Simulation summary

| Compound | Symmetry | Case | Method | Remark | Result |
|---|---|---|---|---|---|
| V2Ga | I4/mmm | - | r2SCAN meta-GGA | metallic, and in good metals electrons carry most of the heat | Wiedemann–Franz electronic thermal conductivity at 300 K 25 W/m-K; Debye temperature (Θ<sub>D</sub>) 459 K; theoretical minimum κ<sub>L</sub> 1.2 W/m-K |
| L12 scandium trialuminide | - | for T = 300 K | r2SCAN meta-GGA | metallic, and in good metals electrons carry most of the heat; the lattice part leaves out scattering by electrons, so may be too high | Wiedemann–Franz electronic thermal conductivity at 300 K 120 W/m-K; lattice thermal conductivity 34 W/m-K; monoisotopic lattice thermal conductivity 34 W/m-K; lattice thermal conductivity including grain-boundary scattering (100 nm grains) 23 W/m-K; lattice thermal diffusivity 16 mm²/s; heat capacity at constant volume (C<sub>v</sub>) 2.15 MJ/(m³ K); heat-capacity-weighted anharmonic linewidth (% of frequency) 0.36 |
| tetragonal Nb<sub>2</sub>TiSi<sub>2</sub> | #127 | - | r2SCAN meta-GGA | metallic, and in good metals electrons carry most of the heat | Wiedemann–Franz electronic thermal conductivity at 300 K 26 W/m-K; K/G 1.43; longitudinal sound velocity 7.72 km s⁻¹; shear sound velocity 4.64 km s⁻¹; Debye-averaged speed of sound 5.13 km s⁻¹; Debye temperature (Θ<sub>D</sub>) 613 K; theoretical minimum κ<sub>L</sub> 1.5 W/m-K |
| cubic IrMoNbZr | #216 | - | r2SCAN meta-GGA | metallic, and in good metals electrons carry most of the heat | Wiedemann–Franz electronic thermal conductivity at 300 K 51 W/m-K; K/G 2.21; longitudinal sound velocity 5.54 km s⁻¹; shear sound velocity 2.94 km s⁻¹; Debye-averaged speed of sound 3.29 km s⁻¹; Debye temperature (Θ<sub>D</sub>) 380 K; theoretical minimum κ<sub>L</sub> 0.96 W/m-K |
| BaIrGe3 | I4mm | - | r2SCAN meta-GGA | metallic, and in good metals electrons carry most of the heat | Wiedemann–Franz electronic thermal conductivity at 300 K 25 W/m-K; K/G 1.87; longitudinal sound velocity 4.25 km s⁻¹; shear sound velocity 2.37 km s⁻¹; Debye-averaged speed of sound 2.64 km s⁻¹; Debye temperature (Θ<sub>D</sub>) 284 K; theoretical minimum κ<sub>L</sub> 0.65 W/m-K |
| Sc2TiRh3 | P4/mmm | - | r2SCAN meta-GGA | metallic, and in good metals electrons carry most of the heat | Wiedemann–Franz electronic thermal conductivity at 300 K 25 W/m-K; K/G 3.26; longitudinal sound velocity 5.38 km s⁻¹; shear sound velocity 2.51 km s⁻¹; Debye-averaged speed of sound 2.83 km s⁻¹; Debye temperature (Θ<sub>D</sub>) 334 K; theoretical minimum κ<sub>L</sub> 0.91 W/m-K |
| monoclinic AlZnNi<sub>3</sub>La | #10 | - | r2SCAN meta-GGA | metallic, and in good metals electrons carry most of the heat | Wiedemann–Franz electronic thermal conductivity at 300 K 31 W/m-K; K/G 2.50; longitudinal sound velocity 5.00 km s⁻¹; shear sound velocity 2.55 km s⁻¹; Debye-averaged speed of sound 2.86 km s⁻¹; Debye temperature (Θ<sub>D</sub>) 341 K; theoretical minimum κ<sub>L</sub> 0.90 W/m-K |
| tetragonal PtRu<sub>2</sub>Nb | #123 | - | r2SCAN meta-GGA | metallic, and in good metals electrons carry most of the heat | Wiedemann–Franz electronic thermal conductivity at 300 K 63 W/m-K; K/G 1.71; longitudinal sound velocity 6.14 km s⁻¹; shear sound velocity 3.52 km s⁻¹; Debye-averaged speed of sound 3.91 km s⁻¹; Debye temperature (Θ<sub>D</sub>) 474 K; theoretical minimum κ<sub>L</sub> 1.2 W/m-K |
| Ta5Mo4Mn | P4/mmm | - | r2SCAN meta-GGA | metallic, and in good metals electrons carry most of the heat | Wiedemann–Franz electronic thermal conductivity at 300 K 130 W/m-K; K/G 2.71; longitudinal sound velocity 5.12 km s⁻¹; shear sound velocity 2.55 km s⁻¹; Debye-averaged speed of sound 2.86 km s⁻¹; Debye temperature (Θ<sub>D</sub>) 336 K; theoretical minimum κ<sub>L</sub> 0.89 W/m-K |
| orthorhombic PdLaGe<sub>2</sub> | #63 | - | r2SCAN meta-GGA | metallic, and in good metals electrons carry most of the heat | Wiedemann–Franz electronic thermal conductivity at 300 K 25 W/m-K; K/G 2.30; longitudinal sound velocity 4.47 km s⁻¹; shear sound velocity 2.35 km s⁻¹; Debye-averaged speed of sound 2.62 km s⁻¹; Debye temperature (Θ<sub>D</sub>) 282 K; theoretical minimum κ<sub>L</sub> 0.67 W/m-K |
| InZr3N2 | P63/mmc | - | r2SCAN meta-GGA | metallic, and in good metals electrons carry most of the heat | Wiedemann–Franz electronic thermal conductivity at 300 K 8.2 W/m-K; K/G 1.64; longitudinal sound velocity 6.45 km s⁻¹; shear sound velocity 3.74 km s⁻¹; Debye-averaged speed of sound 4.15 km s⁻¹; Debye temperature (Θ<sub>D</sub>) 495 K; theoretical minimum κ<sub>L</sub> 1.2 W/m-K |
| hexagonal AlZnV<sub>4</sub>N<sub>2</sub> | #187 | - | r2SCAN meta-GGA | metallic, and in good metals electrons carry most of the heat | Wiedemann–Franz electronic thermal conductivity at 300 K 21 W/m-K; K/G 1.36; longitudinal sound velocity 7.67 km s⁻¹; shear sound velocity 4.67 km s⁻¹; Debye-averaged speed of sound 5.16 km s⁻¹; Debye temperature (Θ<sub>D</sub>) 677 K; theoretical minimum κ<sub>L</sub> 1.8 W/m-K |
| cubic Al<sub>2</sub>IrRh | #225 | - | r2SCAN meta-GGA | metallic, and in good metals electrons carry most of the heat | PBEsol+SOC carrier thermal conductivity LσT at 300 K 110 W/m-K; K/G 2.05; longitudinal sound velocity 5.94 km s⁻¹; shear sound velocity 3.23 km s⁻¹; Debye-averaged speed of sound 3.60 km s⁻¹; Debye temperature (Θ<sub>D</sub>) 453 K; theoretical minimum κ<sub>L</sub> 1.2 W/m-K |
| tetragonal V<sub>2</sub>TiN | #129 | - | r2SCAN meta-GGA | metallic, and in good metals electrons carry most of the heat | Wiedemann–Franz electronic thermal conductivity at 300 K 18 W/m-K; K/G 2.12; longitudinal sound velocity 7.50 km s⁻¹; shear sound velocity 4.04 km s⁻¹; Debye-averaged speed of sound 4.51 km s⁻¹; Debye temperature (Θ<sub>D</sub>) 590 K; theoretical minimum κ<sub>L</sub> 1.7 W/m-K |
| hexagonal Ga<sub>5</sub>Ba | #191 | - | r2SCAN meta-GGA | metallic, and in good metals electrons carry most of the heat | electronic contribution to the thermal conductivity (WF law, PBEsol, 300 K) 19 W/m-K; K/G 4.13; longitudinal sound velocity 3.16 km s⁻¹; shear sound velocity 1.35 km s⁻¹; Debye-averaged speed of sound 1.53 km s⁻¹; Debye temperature (Θ<sub>D</sub>) 161 K; theoretical minimum κ<sub>L</sub> 0.41 W/m-K |
| tetragonal AuCuV<sub>2</sub> | #99 | - | r2SCAN meta-GGA | metallic, and in good metals electrons carry most of the heat | electronic contribution to the thermal conductivity (WF law, PBEsol, 300 K) 11 W/m-K; K/G 2.21; longitudinal sound velocity 4.70 km s⁻¹; shear sound velocity 2.49 km s⁻¹; Debye-averaged speed of sound 2.79 km s⁻¹; Debye temperature (Θ<sub>D</sub>) 341 K; theoretical minimum κ<sub>L</sub> 0.91 W/m-K |
| orthorhombic RhTaSi | #62 | - | r2SCAN meta-GGA | metallic, and in good metals electrons carry most of the heat | Wiedemann–Franz electronic thermal conductivity at 300 K 13 W/m-K; K/G 1.94; longitudinal sound velocity 6.01 km s⁻¹; shear sound velocity 3.32 km s⁻¹; Debye-averaged speed of sound 3.70 km s⁻¹; Debye temperature (Θ<sub>D</sub>) 452 K; theoretical minimum κ<sub>L</sub> 1.2 W/m-K |